Simulation summary

Y2O2Te (space group I4/mmm), interstitial Y by r2SCAN with HSE06 band edges (remark: further charges may be stable) → (3+/2+) triple donor level above the valence band 0.76 eV, (3+/2+) triple donor level below the conduction band 0.90 eV, (2+/+) double donor level above the valence band 1.45 eV
CuBS<sub>2</sub> (space group I-42d), Si replacing B (Si<sub>B</sub>) by r2SCAN with HSE06 band edges → (+/-) transition level above the valence band 2.44 eV, (+/-) transition level below the conduction band 0.33 eV
monocalcium gallate (space group Pna2<sub>1</sub>), Li replacing Ca (Li<sub>Ca</sub>), site 4a at 0.18 0.49 0.05 by hybrid DFT (HSE06) → (3+/0) transition level above the valence band 0.73 eV, (3+/0) transition level below the conduction band 4.14 eV, (0/-) acceptor level above the valence band 1.19 eV, (0/-) acceptor level below the conduction band 3.68 eV
Ba2HfTiO6 (space group P4mm), Fe on Hf's site by hybrid DFT (HSE06) → (-/2-) double acceptor level above the valence band 2.73 eV, (-/2-) double acceptor level below the conduction band 1.32 eV